* MgIr2Ga (space group P4/mmm): PET-OMat-S (machine-learned potential) conventional cell volume (4 atoms) 57.93 Å³
* ordered InGa0.5Al0.5O3 (space group R3): GGA-PBEsol conventional cell volume (hexagonal axes, 30 atoms) 318.7 Å³
* Al3CTa5 (space group P6_3/mcm): r²SCAN conventional cell volume 277.4 Å³, number of atoms in the cell 18
* La2N3Ta (space group C2/c): r²SCAN conventional cell volume 797.3 Å³, number of atoms in the cell 48
* zincblende MgTe: vdW-DF2 conventional cell volume 290.1 Å³, number of formula units Z 4, volume per atom 36.27 Å³
* LiNa2S4Sb (space group P-42m): TM conventional cell volume (Z = 1) 282.2 Å³, volume per atom 35.28 Å³
* elpasolite Br6Cs2LaLi: SevenNet-0 (machine-learned potential) conventional cell volume (Z = 4) 1501 Å³
* In2LiPtTi2 (space group P-6m2): r²SCAN conventional cell volume 104.4 Å³, number of formula units Z 1, volume per atom 17.40 Å³
* HfTeF2 (space group P4/mmm): WC conventional cell volume 93.62 Å³, number of atoms in the cell 4, volume per atom 23.40 Å³
* As2BrCa4H (space group R-3m): rSCAN conventional cell volume (hexagonal axes) 612.9 Å³, number of formula units Z 3
* Se2Si (space group P3_121): r²SCAN conventional cell volume (9 atoms) 231.4 Å³, volume per atom 25.71 Å³
* SrYB2O6 (space group R-3): WC conventional cell volume (hexagonal axes, 30 atoms) 395.3 Å³
* FeLa2NiO6 (space group R-3): r²SCAN (remark: doubtful) conventional cell volume (hexagonal axes, Z = 3) 349.8 Å³, volume per atom 11.66 Å³
* Al: revPBE conventional cell volume 65.48 Å³, number of atoms in the cell 4
* HNiRbSe2 (space group Cmce): r²SCAN+rVV10 conventional cell volume (Z = 8) 873.2 Å³
* AgCl6CuSc (space group C2/c): r²SCAN+U conventional cell volume 836.3 Å³, number of formula units Z 4
* BaNb2O6Sr (space group Fm-3m): GGA-PBEsol conventional cell volume 530.0 Å³, number of formula units Z 4
* Cu3Pt (space group Pmmm): SevenNet-l3i5 (machine-learned potential) conventional cell volume (4 atoms) 51.40 Å³
* LiLuO6Si2 (space group C2/c): r²SCAN conventional cell volume 469.6 Å³, number of formula units Z 4
* B2Ir3Sr (space group P6/mmm): OFR2 conventional cell volume 82.02 Å³, number of formula units Z 1, volume per atom 13.67 Å³
* Cl2Li3N3 (space group C2/m): r²SCAN conventional cell volume 225.3 Å³, number of atoms in the cell 16
* AlInN2Ti6 (space group Fm-3m): OFR2 conventional cell volume 565.2 Å³, number of formula units Z 4
* ordered Sc0.25Ga0.25Al0.5N (space group P1): SevenNet-l3i5 (machine-learned potential) conventional cell volume 189.4 Å³, number of atoms in the cell 16, volume per atom 11.84 Å³
* BaNiO2 (space group Cmcm): r²SCAN+U+rVV10 conventional cell volume 247.2 Å³, number of atoms in the cell 16, volume per atom 15.45 Å³
* CsKO2Tl2 (space group P-1): MACE-MPA-0 (machine-learned potential) conventional cell volume 325.8 Å³, number of formula units Z 2
* tetragonal scheelite BiO4V (space group I4_1/a): PET-OMat-S (machine-learned potential) conventional cell volume (24 atoms) 315.8 Å³
* Ag3Al4Cu3La2 (space group Amm2): GGA-PBE conventional cell volume (24 atoms) 453.9 Å³, volume per atom 18.91 Å³
* HfPd6Sn (space group P4/mmm): r²SCAN conventional cell volume (Z = 1) 127.3 Å³, volume per atom 15.91 Å³
* Ba4Se3Sr2Te3 (space group P-1): r²SCAN conventional cell volume (Z = 1) 458.8 Å³
* galena (PbS): r²SCAN conventional cell volume 211.4 Å³, number of formula units Z 4
* ordered Sb2S1.5SeTe0.5 (space group P3m1): BEEF-vdW conventional cell volume 291.9 Å³, number of atoms in the cell 10, volume per atom 29.19 Å³
* AsCdHgI (space group R3m): MACE-MPA-0 (machine-learned potential) conventional cell volume (hexagonal axes) 426.6 Å³, number of formula units Z 3